With r2SCAN+rVV10 with HSE06 band edges, we obtain for Mg on Cu's site in BiCuS2 [Pnma] (remark: further charges may be stable) a transition level ε(1+/0) measured from the VBM of 1.12 eV and a transition level ε(1+/0) measured down from the CBM of 0.18 eV.

Calculations on the Va_{O} defect in La2MgGeO6 [R-3, rhombohedral] with DD-RSH-CAM yield a transition level ε(2+/0) measured from the VBM of 4.21 eV and a transition level ε(2+/0) measured down from the CBM of 2.88 eV.

With r2SCAN with HSE06 band edges, we obtain for the Fe_{Hf} defect in β-HfMo2O8 [C2/c, monoclinic] a transition level ε(1-/2-) measured from the VBM of 3.70 eV.

Calculations on Nd on Ag's site in AgGa3As2Se2 [P-4m2] with r2SCAN with HSE06 band edges (remark: further charges may be stable; 4f levels left out) yield a transition level ε(2+/1+) measured from the VBM of 0.91 eV, a transition level ε(2+/1+) measured down from the CBM of 0.04 eV, a transition level ε(1+/0) measured from the VBM of 0.93 eV and a transition level ε(1+/0) measured down from the CBM of 0.01 eV.

Calculations on the B_{Si} defect in Ti2Pt2SnSi [Pm, monoclinic] (Wyck. 1a, frac. coords. 0.25 0 0.24) with DD-RSH-CAM yield a transition level ε(1+/0) measured from the VBM of 0.03 eV, a transition level ε(1+/0) measured down from the CBM of 1.19 eV, a transition level ε(0/1-) measured from the VBM of 0.07 eV and a transition level ε(0/1-) measured down from the CBM of 1.15 eV.

With r2SCAN meta-GGA, we obtain for C on O's site in amorphous SnO2 (mean over sites) (remark: the same calculation in HSE06 failed its lab check; a learned potential made the glass; only 2 of 6 sites gave a value) a transition level ε(1-/2-) measured from the VBM of 2.52 eV and a transition level ε(0/2-) measured from the VBM of 2.62 eV.

Calculations on the F_{O} defect in delafossite CuInO2 with r2SCAN with HSE06 band edges yield a transition level ε(1+/0) measured from the VBM of 1.59 eV and a transition level ε(1+/0) measured down from the CBM of 0.10 eV.

With DD-RSH-CAM, we obtain for the Si_{Ga} defect in Ba2Ga6O11 [Pnnm, orthorhombic] (Wyckoff site 8h, x = 0.11, y = 0.29, z = 0.21) a transition level ε(1+/0) measured from the VBM of 6.24 eV and a transition level ε(1+/0) measured down from the CBM of 0.03 eV.

With DD-RSH-CAM, we obtain for the Va_{Be} defect in Be2Ge2AsP3 [C2, monoclinic] a transition level ε(2+/1+) measured from the VBM of 0.34 eV and a transition level ε(2+/1+) measured down from the CBM of 1.19 eV.

Calculations on the S_{Zn} defect in CdZnS2 [P-4m2, tetragonal] with DD-RSH-CAM yield a transition level ε(0/1-) measured from the VBM of 2.20 eV, a transition level ε(0/1-) measured down from the CBM of 0.95 eV, a transition level ε(1-/2-) measured from the VBM of 2.29 eV and a transition level ε(1-/2-) measured down from the CBM of 0.87 eV.

Calculations on the S_{Al} defect in a-Al2HfO5 (mean value for the sites sampled) with HSE06 hybrid DFT (remark: this method failed its lab check; a learned potential made the glass) yield a transition level ε(3+/2+) measured from the VBM of 3.71 eV, a transition level ε(3+/2+) measured down from the CBM of 2.02 eV, a transition level ε(2+/1+) measured from the VBM of 0.85 eV, a transition level ε(2+/1+) measured down from the CBM of 4.88 eV, a transition level ε(1+/0) measured from the VBM of 3.77 eV and a transition level ε(1+/0) measured down from the CBM of 1.96 eV.

With HSE06 hybrid DFT, we obtain for Hf_{Al}-Si_{Al} in α-Al2O3 a transition level ε(2+/0) measured from the VBM of 5.47 eV, a transition level ε(2+/0) measured down from the CBM of 2.64 eV, a transition level ε(0/2-) measured from the VBM of 7.38 eV and a transition level ε(0/2-) measured down from the CBM of 0.73 eV.

With r2SCAN with HSE06 band edges, we obtain for the Va_{Ru} defect in RuPS [P21/c, monoclinic] (remark: further charges may be stable) a transition level ε(1+/0) measured from the VBM of 0.67 eV, a transition level ε(1+/0) measured down from the CBM of 0.56 eV, a transition level ε(0/1-) measured from the VBM of 0.88 eV, a transition level ε(0/1-) measured down from the CBM of 0.35 eV, a transition level ε(1-/2-) measured from the VBM of 1.11 eV and a transition level ε(1-/2-) measured down from the CBM of 0.12 eV.

With HSE06 hybrid DFT, we obtain for the Sb_{Ge} defect in BaGeOF4 [Pbcm, orthorhombic] a transition level ε(1+/1-) measured from the VBM of 4.05 eV and a transition level ε(1+/1-) measured down from the CBM of 2.22 eV.

With DD-RSH-CAM, we obtain for the N_{i} defect in YWN3 [C2/c, monoclinic] (remark: further charges may be stable) a transition level ε(1-/3-) measured from the VBM of 3.27 eV and a transition level ε(1-/3-) measured down from the CBM of 0.47 eV.

Calculations on the N_{O} defect in AlSnSbO6 [P-31c, trigonal] with DD-RSH-CAM yield a transition level ε(3+/2+) measured from the VBM of 1.12 eV, a transition level ε(3+/2+) measured down from the CBM of 3.86 eV, a transition level ε(0/1-) measured from the VBM of 4.12 eV and a transition level ε(0/1-) measured down from the CBM of 0.85 eV.